When K8SrCaW4ReO20(AsO4) in R3 is calculated with HSE06, the volume is 17.2 Å³/atom.